{"formula": "NiMnAs", "sg": "P6̄2m", "xc": "r2SCAN", "shear modulus [GPa]": 52, "tensile modulus [GPa]": 136}